First-principles data

- trigonal Na1 Te6 Zr3 (space group P-3m1): r2SCAN+rVV10 energy above hull (E_hull) 2 meV/atom, cohesive energy per atom 4.50 eV atom⁻¹, Fermi-level density of states 0.35 per eV per atom, γ_band 8.2 mJ/(mol K²), volumetric mass density 5.96 g/cc, energy of formation including the spin-orbit interaction -1.079 eV atom⁻¹
- Sr2AgZn (space group Amm2): r2SCAN meta-GGA energy above hull (E_hull) 3 meV/atom, cohesive energy per atom 2.22 eV atom⁻¹, Fermi-level density of states 0.67 per eV per atom, γ_band 6.32 mJ/(mol K²), volumetric mass density 4.58 g/cc
- Ca2Cu4GeSi3 (space group P-4m2): r2SCAN meta-GGA energy above hull (E_hull) 64 meV/atom, cohesive energy per atom 4.13 eV atom⁻¹, Fermi-level density of states 0.34 per eV per atom, γ_band 8.0 mJ/(mol K²), volumetric mass density 4.99 g/cc
- tetragonal Al1 Au4 Ba2 In2 (space group I4/mmm): r2SCAN meta-GGA energy above hull (E_hull) 125 meV/atom, cohesive energy per atom 3.49 eV atom⁻¹, Fermi-level density of states 0.42 per eV per atom, γ_band 8.91 mJ/(mol K²), volumetric mass density 9.37 g/cc, energy of formation including the spin-orbit interaction -0.571 eV atom⁻¹
- orthorhombic Au2 P2 Sn1 (space group Cmcm): r2SCAN meta-GGA energy above hull (E_hull) 16 meV/atom, cohesive energy per atom 3.51 eV atom⁻¹, Fermi-level density of states 0.34 per eV per atom, γ_band 4.00 mJ/(mol K²), volumetric mass density 9.25 g/cc, energy of formation including the spin-orbit interaction -0.140 eV atom⁻¹
- Ta2RhSe6 (space group C2/m): r2SCAN+rVV10 energy above hull (E_hull) 56 meV/atom, cohesive energy per atom 5.08 eV atom⁻¹, Fermi-level density of states 0.30 per eV per atom, γ_band 6.30 mJ/(mol K²), volumetric mass density 7.76 g/cc, energy of formation including the spin-orbit interaction -0.780 eV atom⁻¹
- Mo3RhB3 (space group Cmcm): r2SCAN meta-GGA energy above hull (E_hull) 29 meV/atom, cohesive energy per atom 6.30 eV atom⁻¹, Fermi-level density of states 0.47 per eV per atom, γ_band 7.70 mJ/(mol K²), volumetric mass density 9.22 g/cc
- tetragonal ordered Co3Ge0.5Si0.5 (space group P4/mmm): r2SCAN meta-GGA energy above hull (E_hull) 15 meV/atom, cohesive energy per atom 4.74 eV atom⁻¹, Fermi-level density of states 0.46 per eV per atom, γ_band 4.32 mJ/(mol K²), volumetric mass density 8.58 g/cc